{"compound": "La₂RuScSe₆", "space_group": "Fm-3m", "system": "at 1 GPa", "method": "MS2", "near-Fermi-level density of states (DOS, window half-width ≈ 0.2 eV) [states/eV per atom]": 0.472}
{"compound": "Mn2CrCGe", "space_group": "I4/mcm", "system": "(100) surface, 10.4 Å film", "method": "hybrid DFT (HSE06)", "near-Fermi-level density of states (DOS, window half-width ≈ 0.2 eV) [states/eV per atom]": 0.319, "spin polarization near E_F [%]": -5.25, "maximum site-projected spin moment [Bohr magnetons]": 3.256}
{"compound": "VMo₃", "space_group": "Fm-3m", "system": "lattice fixed to that of VCr₃", "method": "DFT (PBEsol)", "near-Fermi-level density of states (DOS, window half-width ≈ 0.2 eV) [states/eV per atom]": 0.477, "mean carrier speed at the Fermi energy [10⁵ m/s]": 7.723}
{"compound": "MoRu₄Co", "space_group": "R3", "system": "+1.6% (0001) biaxial strain", "method": "r2SCAN+rVV10", "near-Fermi-level density of states (DOS, window half-width ≈ 0.2 eV) [states/eV per atom]": 1.147, "ΔE vs. the undeformed cell [meV atom⁻¹]": 12.02, "average in-plane stress (tensile positive) [GPa]": 8.867}
{"compound": "VPd₂Au", "space_group": "P4/mmm", "system": "+1.5% uniaxial strain parallel to [100]", "method": "AM05", "near-Fermi-level density of states (DOS, window half-width ≈ 0.2 eV) [states/eV per atom]": 0.879, "mean carrier speed at the Fermi energy [10⁵ m/s]": 4.092}
{"compound": "Zr₃RuO", "system": "thin film exposing the (110) face, thickness t ≈ 9 Å (ordered-cell indices), Hf substitution at the outermost Zr sites", "method": "DFT (PBEsol)", "near-Fermi-level density of states (DOS, window half-width ≈ 0.2 eV) [states/eV per atom]": 0.802}
{"compound": "Hf₃NbCN₃", "space_group": "Pmmm", "method": "DFT (r2SCAN)", "near-Fermi-level density of states (DOS, window half-width ≈ 0.2 eV) [states/eV per atom]": 0.294}
{"compound": "InZn₅", "space_group": "P4/mmm", "method": "optB88-vdW", "near-Fermi-level density of states (DOS, window half-width ≈ 0.2 eV) [states/eV per atom]": 0.318}
{"compound": "LaYAgCu", "system": "(110) film, about 8 Å thick", "method": "HSE12s", "near-Fermi-level density of states (DOS, window half-width ≈ 0.2 eV) [states/eV per atom]": 0.717}
{"compound": "TaV₅W₂", "space_group": "I4/mmm", "method": "DFT (LDA)", "near-Fermi-level density of states (DOS, window half-width ≈ 0.2 eV) [states/eV per atom]": 1.308}
{"compound": "SrAg2Au2", "space_group": "I4/mmm", "method": "MS-PBEl", "near-Fermi-level density of states (DOS, window half-width ≈ 0.2 eV) [states/eV per atom]": 0.385}
{"compound": "Hf4C2AsSe", "space_group": "P-6m2", "system": "-0.75% biaxial strain in the (0001) plane", "method": "v2-sregTM", "near-Fermi-level density of states (DOS, window half-width ≈ 0.2 eV) [states/eV per atom]": 0.311}
{"compound": "La₂DyAg", "space_group": "I4/mmm", "method": "DFT (r2SCAN)", "near-Fermi-level density of states (DOS, window half-width ≈ 0.2 eV) [states/eV per atom]": 2.029, "spin polarization near E_F [%]": -44.71, "maximum site-projected spin moment [Bohr magnetons]": 4.804}
{"compound": "NiAs-type PtSn", "space_group": "P63/mmc", "method": "DFT (LDA)", "near-Fermi-level density of states (DOS, window half-width ≈ 0.2 eV) [states/eV per atom]": 0.379, "mean carrier speed at the Fermi energy [10⁵ m/s]": 9.486}
{"compound": "epsilon-NbN", "space_group": "P63/mmc", "system": "at 3 GPa", "method": "DFT (PBEsol)", "near-Fermi-level density of states (DOS, window half-width ≈ 0.2 eV) [states/eV per atom]": 0.554}
{"compound": "Fe₅Co₃", "space_group": "R32", "method": "DFT (r2SCAN)", "near-Fermi-level density of states (DOS, window half-width ≈ 0.2 eV) [states/eV per atom]": 0.340, "spin polarization near E_F [%]": -26.39, "maximum site-projected spin moment [Bohr magnetons]": 2.897}